Computed values

P3̄m1 Ta₂C(101̄0) contact to Pnna BiNbO₄(110) / r2SCAN+rVV10 with HSE06 band edges (remark: this method failed a lab check: a barrier's change between two metals on one substrate) / Schottky barrier height for holes 3.54 eV
C₅N₄ (R3c), 2 GPa / r2SCAN+D3(BJ) / volume per atom 12 A^3/atom